First-principles data

- triclinic Cr2MnO24P6Ti3 (space group P1): r2SCAN+U net moment 0.00 μB/formula unit
- monoclinic S6TaV (space group Pm): DFT (r2SCAN) net moment per formula unit 0.00 μB
- trigonal Ca2N2Zr (space group P-3m1): r2SCAN+rVV10 total spin moment per formula unit 0.00 μB
- tetragonal Au2HgS2 (space group P4_1): r2SCAN+rVV10 magnetic moment per formula unit 0.00 μB
- monoclinic HfLaO6SrY (space group P2_1): DFT (r2SCAN) magnetic moment 0.00 μB/formula unit
- monoclinic Na2S5Sn2 (space group C2/c): r2SCAN+rVV10 net moment 0.00 μB/formula unit
- cubic CoF6K3 (space group Fm-3m): DFT (r2SCAN) total spin moment per formula unit 0.00 μB
- orthorhombic Lu2O6Ru (space group Pbca): DFT (r2SCAN) net magnetic moment 0.00 μB/formula unit